| Crystal | Space group | Method | D(E_F) [per eV per atom] |
|---|---|---|---|
| ScMn3P2 | C2/m | r2SCAN meta-GGA | 0.40 |